Simulation summary

| Crystal | Symmetry | Theory | Result |
|---|---|---|---|
| Ga4NP3 | P3m1 | GGA-PBEsol | unit cell volume 142.8 Å³; number of atoms in the cell 8 |
| CuIn₃P₂Se₂ | P4̄m2 | GGA-PBEsol | volume of the conventional unit cell 198.1 Å³; number of formula units Z 1 |